Computed values

Within r2SCAN meta-GGA, Ni3Te4Se2 (C2/m, monoclinic) is found to have a maximum ρλ over the transport axes of 23.7 ×10⁻¹⁶ Ω m².

BaCu2GaGe (P4/nmm, tetragonal) was studied in r2SCAN meta-GGA, where its perceptual lightness L* equals 79, its a* value equals 1, its yellowness (b*) equals 22 and its CIE 1976 a,b chroma equals 22.

HfNb (P4/nmm) was studied in r2SCAN meta-GGA, where its ε2^inter(3 eV) equals 15 and its ε2^inter(5 eV) equals 15.

CaIrO3-type Fe2O3 (biaxially strained by -2.4% in the (001) plane, cell otherwise fixed) was studied in rigid-ion Morse (force field), where its strain-induced change in total energy equals 20.62 meV atom⁻¹ and its mean biaxial stress (tension positive) equals -16.23 GPa.